compound; space group; theory; remark; result
Ta₂Fe₃Co; R-3m; r²SCAN; -; calculated Eg^SOC 0.00 eV
V₁₆OSe₁₅; Fmm2; r²SCAN; -; ΔHf -1.07 eV/atom
V4SiC2As; P-6m2; r²SCAN; -; DOS(EF) 0.63 per eV per atom
ZrGa₂Ge; P4/mmm; HSE; doubtful; mean Fermi velocity ⟨vF⟩ 7.394 10⁵ m/s